First-principles data

(SiO2)0.635(P2O5)0.176(TiO2)0.188 glass by r2SCAN+rVV10 (remark: a learned potential made the glass) → vibrational entropy S_vib at 300 K 1.80 k_B per atom, zero-point vibrational energy 101 meV atom⁻¹
(ZrO2)0.649(HfO2)0.27(Al2O3)0.081 glass by r2SCAN+rVV10 (remark: a learned potential made the glass) → vibrational entropy S_vib at 300 K 2.20 k_B per atom, zero-point vibrational energy 71.0 meV atom⁻¹
(SnO2)0.728(Ga2O3)0.156(WO3)0.116 glass by r2SCAN+rVV10 (remark: a learned potential made the glass) → vibrational entropy S_vib at 300 K 2.33 k_B per atom, zero-point vibrational energy 70.6 meV atom⁻¹
Ge23Se46S31 glass (at.%) by r2SCAN+rVV10 (remark: a learned potential made the glass) → vibrational entropy S_vib at 300 K 4.44 k_B per atom, zero-point vibrational energy 34.1 meV atom⁻¹
(Al2O3)0.754(TiO2)0.246 glass by r2SCAN+rVV10 (remark: a learned potential made the glass) → vibrational entropy S_vib at 300 K 1.60 k_B per atom, zero-point vibrational energy 89.0 meV atom⁻¹
(SiO2)0.67(TiO2)0.266(B2O3)0.064 glass by r2SCAN+rVV10 (remark: a learned potential made the glass) → vibrational entropy S_vib at 300 K 1.82 k_B per atom, zero-point vibrational energy 100 meV atom⁻¹
(ZnO)0.51(GeO2)0.3(WO3)0.19 glass by r2SCAN+rVV10 (remark: a learned potential made the glass) → vibrational entropy S_vib at 300 K 2.60 k_B per atom, zero-point vibrational energy 69.9 meV atom⁻¹
In17As48Se35 glass (at.%) by r2SCAN+rVV10 (remark: a learned potential made the glass) → vibrational entropy S_vib at 300 K 4.90 k_B per atom, zero-point vibrational energy 25.9 meV atom⁻¹
30Li2O·70GeO2 glass by r2SCAN+rVV10 (remark: a learned potential made the glass) → vibrational entropy S_vib at 300 K 2.16 k_B per atom, zero-point vibrational energy 76.7 meV atom⁻¹
Ge30Sb21Se26S23 glass (at.%) by r2SCAN+rVV10 (remark: a learned potential made the glass) → vibrational entropy S_vib at 300 K 4.67 k_B per atom, zero-point vibrational energy 29.1 meV atom⁻¹
(Ta2O5)0.291(TiO2)0.397(SiO2)0.278(La2O3)0.033 glass by r2SCAN+rVV10 (remark: a learned potential made the glass) → vibrational entropy S_vib at 300 K 2.21 k_B per atom, zero-point vibrational energy 78.5 meV atom⁻¹
Ge14Sb37S49 glass (at.%) by r2SCAN+rVV10 (remark: a learned potential made the glass) → vibrational entropy S_vib at 300 K 4.46 k_B per atom, zero-point vibrational energy 32.3 meV atom⁻¹
amorphous Al82Si18 oxynitride with 50% N by r2SCAN+rVV10 (remark: a learned potential made the glass) → vibrational entropy S_vib at 300 K 1.46 k_B per atom, zero-point vibrational energy 96.1 meV atom⁻¹
(In2O3)0.481(HfO2)0.356(ZrO2)0.163 glass by r2SCAN+rVV10 (remark: a learned potential made the glass) → vibrational entropy S_vib at 300 K 2.62 k_B per atom, zero-point vibrational energy 62.3 meV atom⁻¹
amorphous Zr65Co35 by r²SCAN (remark: a learned potential made the glass) → vibrational entropy S_vib at 300 K 4.46 k_B per atom, zero-point vibrational energy 26.7 meV atom⁻¹
Si49C23N19H9 glass (2.643 g/cm3) by r2SCAN+rVV10 (remark: a learned potential made the glass) → vibrational entropy S_vib at 300 K 1.31 k_B per atom, zero-point vibrational energy 109 meV atom⁻¹
Si0.72Y0.21Al0.07O0.74N0.74 glass by r2SCAN+rVV10 (remark: a learned potential made the glass) → vibrational entropy S_vib at 300 K 1.62 k_B per atom, zero-point vibrational energy 98.4 meV atom⁻¹
H38Si34N28 glass (1.779 g/cm3) by r2SCAN+rVV10 (remark: a learned potential made the glass) → vibrational entropy S_vib at 300 K 1.26 k_B per atom, zero-point vibrational energy 148 meV atom⁻¹
amorphous Hf77La18Si5 oxide by r2SCAN+rVV10 (remark: a learned potential made the glass) → vibrational entropy S_vib at 300 K 2.53 k_B per atom, zero-point vibrational energy 66.6 meV atom⁻¹
(SnO2)0.76(In2O3)0.17(WO3)0.07 glass by r2SCAN+rVV10 (remark: a learned potential made the glass) → vibrational entropy S_vib at 300 K 2.45 k_B per atom, zero-point vibrational energy 67.3 meV atom⁻¹
As25Te15Se60 glass (at.%) by r2SCAN+rVV10 (remark: a learned potential made the glass) → vibrational entropy S_vib at 300 K 5.33 k_B per atom, zero-point vibrational energy 23.8 meV atom⁻¹
W67N33 glass (at.%) by r²SCAN (remark: a learned potential made the glass) → vibrational entropy S_vib at 300 K 3.33 k_B per atom, zero-point vibrational energy 51.1 meV atom⁻¹
non-crystalline Ta46Ti44Ni10 (at.%) by r²SCAN (remark: a learned potential made the glass; some cells are partly ordered) → vibrational entropy S_vib at 300 K 4.33 k_B per atom, zero-point vibrational energy 28.9 meV atom⁻¹
(PbO)0.588(Bi2O3)0.176(BaO)0.235 glass by r2SCAN+rVV10 (remark: a learned potential made the glass) → vibrational entropy S_vib at 300 K 4.07 k_B per atom, zero-point vibrational energy 42.0 meV atom⁻¹